Simulation summary

Compound; Space group; Method; Result
hexagonal WCaN2; No. 194; r2SCAN+rVV10; "mass per unit volume 9.39 g/cm³; energy relative to the most stable decomposition products -113 meV atom⁻¹; cohesive energy 6.22 eV atom⁻¹"
orthorhombic CsSbF4; No. 55; r2SCAN; "mean Cs Bader volume 34.6 Å³; mean Sb Bader volume 19.7 Å³; mean F Bader volume 16.2 Å³"